Calculated properties

Crystal, Symmetry, Method, Electric field gradient V_zz at V [×10²¹ V/m²], EFG asymmetry (V), V quadrupolar coupling constant C_Q (absolute value) [MHz], Highest V NQR frequency [MHz], Electric field gradient V_zz at Fe [×10²¹ V/m²], EFG asymmetry (Fe)
V2FeRu3, P4/mmm, DFT-r2SCAN, 0.84, 0.00, 1.06, 0.227, -0.16, 0.00